{"compound": "Zr₅TeS₃", "space_group": "Cm", "method": "PET-OMat-S (machine-learned potential)", "cell volume (18 atoms) [Å³]": 387.3}
{"compound": "B2 ScAg", "method": "LDA", "cell volume [Å³]": 37.29, "number of atoms in the cell": 2, "volume per atom [Å³]": 18.64}
{"compound": "RbTlSe", "space_group": "R3m", "method": "r²SCAN+rVV10", "cell volume (hexagonal axes) [Å³]": 325.5, "number of atoms in the cell": 9, "volume per atom [Å³]": 36.17}
{"compound": "CdHg₂S₃", "space_group": "Cc", "method": "PBEsol", "cell volume (Z = 4) [Å³]": 603.3, "volume per atom [Å³]": 25.14}
{"compound": "RuTeCl", "space_group": "C2/m", "method": "rev-vdW-DF2", "cell volume [Å³]": 264.4, "number of formula units Z": 4}
{"compound": "Te₃MoO₁₂", "space_group": "Im3̄m", "method": "PET-OMat-S (machine-learned potential)", "cell volume (32 atoms) [Å³]": 444.7, "volume per atom [Å³]": 13.90}
{"compound": "CsNb(PO4)2", "space_group": "C2/m", "method": "r²SCAN", "cell volume (Z = 2) [Å³]": 406.6}
{"compound": "La₄₇MgNi₁₅C", "space_group": "Cm", "method": "r²SCAN", "cell volume (128 atoms) [Å³]": 3850, "volume per atom [Å³]": 30.08}
{"compound": "In₉Al₂GaN₁₂", "space_group": "P31m", "method": "LDA", "cell volume (24 atoms) [Å³]": 337.7, "volume per atom [Å³]": 14.07}
{"compound": "Bi₂MoO₅", "space_group": "Pca2₁", "method": "r²SCAN+rVV10", "cell volume [Å³]": 972.8, "number of formula units Z": 8}
{"compound": "CaCr2As2", "space_group": "P-3m1", "method": "r²SCAN", "remark": "not the ground state", "cell volume (Z = 1) [Å³]": 108.1}
{"compound": "CaCuGa₂Si", "space_group": "C2", "method": "PET-OMAD-S (machine-learned potential)", "cell volume (10 atoms) [Å³]": 173.7, "volume per atom [Å³]": 17.37}
{"compound": "SrCaO₂", "space_group": "P3̄m1", "method": "MACE-MPA-0 (machine-learned potential)", "cell volume [Å³]": 127.3, "number of atoms in the cell": 8}
{"compound": "hcp magnesium", "method": "r²SCAN", "cell volume (2 atoms) [Å³]": 45.16}
{"compound": "CuWS2Se2", "space_group": "P-3m1", "method": "rev-vdW-DF2", "cell volume (Z = 1) [Å³]": 108.5, "volume per atom [Å³]": 18.08}
{"compound": "Ca₃CdO₄", "space_group": "Cmmm", "method": "r²SCAN+rVV10", "cell volume (16 atoms) [Å³]": 214.4}
{"compound": "Sn₅S₂Se₂Te", "space_group": "R3m", "method": "PBEsol", "remark": "doubtful: this method may have relaxed the cell to another structure than the given one", "cell volume (hexagonal axes, 30 atoms) [Å³]": 782.3, "volume per atom [Å³]": 26.08}
{"compound": "MoCo₂", "space_group": "Cmcm", "method": "PBEsol", "cell volume [Å³]": 139.6, "number of atoms in the cell": 12, "volume per atom [Å³]": 11.63}
{"compound": "Mg₂OsH₆", "space_group": "Fm3̄m", "method": "PBEsol", "cell volume (36 atoms) [Å³]": 289.2, "volume per atom [Å³]": 8.033}
{"compound": "In₂PbF₄", "space_group": "I4/mmm", "method": "vdW-DF3-opt1", "cell volume [Å³]": 262.3, "number of atoms in the cell": 14, "volume per atom [Å³]": 18.74}
{"compound": "KMgP", "space_group": "P4/nmm", "method": "r²SCAN", "cell volume [Å³]": 149.9, "number of atoms in the cell": 6, "volume per atom [Å³]": 24.98}
{"compound": "MgCd₂Te₃", "space_group": "I4̄m2", "method": "PBEsol", "cell volume (12 atoms) [Å³]": 407.2}
{"compound": "CrCoAs", "space_group": "P-62m", "method": "PBE", "remark": "not the ground state", "cell volume [Å³]": 116.7, "number of atoms in the cell": 9}
{"compound": "RhPd₂As₆", "space_group": "Pbca", "method": "r²SCAN", "cell volume [Å³]": 648.4, "number of atoms in the cell": 36}
{"compound": "LuNbO₄ (lutetium niobate)", "space_group": "P4̄m2", "method": "PBE", "cell volume (Z = 1) [Å³]": 69.15}
{"compound": "B1 rubidium fluoride", "method": "PBEsol", "cell volume (8 atoms) [Å³]": 176.7}
{"compound": "H₄MnAs₃NS₆", "space_group": "R3", "method": "r²SCAN", "cell volume (hexagonal axes) [Å³]": 825.6, "number of atoms in the cell": 45}
{"compound": "rock-salt thallium chloride", "space_group": "Fm3̄m", "method": "LDA", "cell volume (8 atoms) [Å³]": 238.2}
{"compound": "RbBa₇Hf₈N₁₆", "space_group": "Amm2", "method": "r²SCAN", "cell volume (Z = 2) [Å³]": 1151}
{"compound": "TaSbO₅", "space_group": "P4/n", "method": "MACE-MPA-0 (machine-learned potential)", "cell volume [Å³]": 196.5, "number of atoms in the cell": 14}
{"compound": "Rh2Al2Si", "space_group": "P-3m1", "method": "HSE06", "cell volume (Z = 1) [Å³]": 73.23, "volume per atom [Å³]": 14.65}
{"compound": "ErAu", "space_group": "Pm3̄m", "method": "HSE06", "cell volume (Z = 1) [Å³]": 44.90}